Computed values

K2PtCl6-type potassium hexachlorotitanate(IV), (111) slab, 16.9 Å thick film
functional: HSE06
surface ionization energy: 7.70 eV

Ru2PdAl3 (Cmmm, orthorhombic)
functional: r2SCAN
ω_p: 4.87 eV
v_F,rms: 7.91 ×10⁵ m/s
resistivity–mean free path product (ρλ): 16.8 ×10⁻¹⁶ Ω m²
lowest Drude plasma frequency: 4.10 eV
ω_p,max: 5.52 eV
resistivity–mean free path product along the best axis: 13.4 ×10⁻¹⁶ Ω m²

Sc3AgAl3Si2 (P-62m), (10-10) surface, ending in half a plane of ScAgAl over Al
functional: r2SCAN
mean specific surface energy: 1.32 J m⁻²
mean surface stress (f_xx + f_yy)/2 (tension positive): 1.7 N/m

DyBi2O4I (P4/mmm, tetragonal)
functional: r2SCAN
remark: 4f levels left out
bandgap pressure coefficient α_P: 105 meV/GPa
calculated band-gap deformation potential dE_g/d ln V: -6.97 eV
calculated change in the smallest direct energy gap per unit volumetric strain: -7.71 eV
hydrostatic bulk modulus: 66.7 GPa

InGaBP3 (P63mc)
functional: PET-MAD-S 1.6 (machine-learned potential)
bulk elastic modulus: 87 GPa

Hf2TiC2 (Pmmn, orthorhombic)
functional: r2SCAN
total magnetic moment per atom: 0.00 μ_B/atom

BeSi3B21P3 (Pm)
functional: r2SCAN
total magnetic moment per atom: 0.00 μ_B/atom

AgPtF5 (C2/c)
functional: r2SCAN
hole effective mass at 8° from the normal to the bc plane: 2.5 m_0
hole effective mass m_h* at 8° from [001]: 15 m_0
effective mass of holes in the b direction: 27 m_0

CoNi14Rh (Amm2, orthorhombic)
functional: r2SCAN
per-atom electron population of the occupied Co(3d) states: 7.7
occupied Co 3d band center relative to the Fermi level: -3.00 eV
per-atom electron population of the occupied Ni(3d) states: 8.8
occupied Ni 3d band center relative to the Fermi level: -2.36 eV
per-atom electron population of the occupied Rh(4d) states: 8.4
occupied Rh 4d band center relative to the Fermi level: -3.44 eV

Sr2Hg(BO3)2 (C2/m, monoclinic)
functional: r²SCAN shifted to the HSE06 gap
n_∞: 1.83
optical dielectric constant: 3.36
index of refraction n for 589 nm light: 1.86
Δn (long-wavelength limit): 0.059
589 nm birefringence: 0.073
Abbe number: 36

Zn(VO)2(PO4)2 (Fdd2, orthorhombic)
functional: r²SCAN+U
per-atom electron population of the occupied Zn(3d) states: 10
centre of gravity of the occupied Zn 3d states with respect to the top of the valence band: -5.77 eV
per-atom electron population of the occupied V(3d) states: 2.9
centre of gravity of the occupied V 3d states with respect to the top of the valence band: -3.20 eV
per-atom electron population of the occupied P(3p) states: 1.0
centre of gravity of the occupied P 3p states with respect to the top of the valence band: -6.23 eV

LuPtGe (Pnma)
functional: r2SCAN
per-atom electron population of the occupied Ge(4s) states: 1.3
occupied Ge 4s band center relative to the Fermi level: -9.39 eV
per-atom electron population of the occupied Ge(4p) states: 3.0
occupied Ge 4p band center relative to the Fermi level: -3.63 eV

CaLaMgAl (F-43m, cubic)
functional: r2SCAN
N(E_F): 0.41 per eV per atom

AuGaI4 (I-4, tetragonal)
functional: r²SCAN+rVV10 shifted to the HSE06 gap
E_onset (direct absorption, α = 1/μm): 2.88 eV
calculated E_onset − E_g: 0.02 eV
E_onset (direct absorption, α = 10/μm): 3.23 eV
linear absorption coefficient (direct transitions, 589 nm): 0.00 per μm
ideal solar cell efficiency for a 0.5 μm thick absorber with direct absorption only: 5.9 %

CaPt2Sb2 (P21/m), 121Sb Mössbauer spectrum
functional: r2SCAN
average isomer shift relative to InSb: 0.52 mm/s

tellurium disulfide (Pbcn, orthorhombic)
functional: r²SCAN+rVV10
m_e*[001]: 0.31 m_0
electron effective mass along the b axis: 0.40 m_0
electron effective mass along [100]: 0.59 m_0